Calculated properties

crystal, space group, lab value, functional, min. optical phonon freq. at Γ (imag. as negative) [1/cm], orientation-averaged linear thermal expansion coefficient αL(300 K) [ppm/K], Grüneisen coefficient at a temperature of 300 K, Cp(300 K) [J/(mol K)], standard entropy at 298.15 K [J/(mol K)]
β-cristobalite-type germanium(IV) oxide (GeO2), "I-42d, No. 122", "GeO2 (amorphous): linear thermal expansion coefficient = 6 10⁻⁶/K (glass); GeO2 (hexagonal, P3121): heat capacity = 52.1 J/(mol K); GeO2 (rutile, P42/mnm): Grüneisen parameter = 1.166 (293 K, thermal, from Hill average bulk modulus, ultrasonic pulse); GeO2 (tetragonal, P42/mnm): standard entropy = 39.748 J/(mol K) (298 K)", DFT-PBEsol, 140.3, 3.591, 0.152, 53.40, 59.19